DFT results

| Crystal | Space group | Functional | Result |
|---|---|---|---|
| NbO2 | #88 | GGA-PBEsol | unit cell volume 552.1 Å³; number of formula units Z 16 |
| Al2ScInO6 | #8 | SevenNet-0 (machine-learned potential) | cell volume V 231.0 Å³; number of formula units Z 2 |
| Nb10Ta | #12 | r²SCAN | unit cell volume 395.5 Å³; number of formula units Z 2 |
| Al2SbAs | #26 | r²SCAN+rVV10 | unit cell volume (8 atoms) 206.3 Å³ |
| Ni12Mn3Ta | #229 | r²SCAN | volume of the unit cell (Z = 2) 365.1 Å³ |
| Ti5S2 | #15 | r²SCAN | conventional cell volume (Z = 4) 427.3 Å³; volume per atom 15.26 Å³ |
| HgCuCaBaO4 | #99 | r²SCAN | unit cell volume 134.7 Å³; number of atoms in the cell 8; volume per atom 16.84 Å³ |
| Ca3BeF8 | Cmmm | AM05 | cell volume 292.8 Å³; number of atoms in the cell 24 |
| Au2MoMg | #123 | GGA-PBEsol | unit-cell volume 65.35 Å³; number of atoms in the cell 4; volume per atom 16.34 Å³ |
| Ru5W2SiB2 | #127 | r²SCAN | unit cell volume 242.6 Å³; number of formula units Z 2 |
| Ta2BS2 | #164 | r²SCAN+rVV10 | conventional cell volume (Z = 1) 82.70 Å³ |
| PH3 | Ama2 | HSE06+D3(BJ) | unit-cell volume (16 atoms) 217.6 Å³ |
| Fe5Nb4Ge | #123 | GGA-PBEsol | unit cell volume 134.4 Å³; number of formula units Z 1 |
| GaZn4Ba5 | #123 | r²SCAN | unit cell volume (10 atoms) 339.3 Å³; volume per atom 33.93 Å³ |
| Sn2InAu2 | #186 | r²SCAN | unit cell volume 238.7 Å³; number of atoms in the cell 10 |
| Ga3Ti4Si5 | #8 | PET-OMat-S (machine-learned potential) | unit cell volume 361.5 Å³; number of formula units Z 2 |
| Cr4B11 | #160 | GGA-PBE | unit-cell volume (hexagonal axes, Z = 3) 338.9 Å³ |
| ZnCo2B | #11 | GGA-PBEsol | unit cell volume (Z = 2) 77.67 Å³ |
| BaSrHf2N4 | Pbca | r²SCAN | unit cell volume 1182 Å³; number of formula units Z 8 |
| Heusler Zn2CuAu | - | PBE+D3 | conventional cell volume (Z = 4) 228.3 Å³; volume per atom 14.27 Å³ |
| AlInSc2N4 | #6 | GGA-PBEsol | volume of the unit cell (8 atoms) 106.6 Å³ |
| AlTaZrC | #164 | GGA-PBEsol | cell volume (Z = 2) 124.0 Å³ |
| Mn3KO6 | #15 | r²SCAN+U | volume of the unit cell 1134 Å³; number of atoms in the cell 80; volume per atom 14.18 Å³ |
| MgSnNi2 | Fm-3m | GGA-PBEsol | cell volume V (Z = 4) 226.1 Å³ |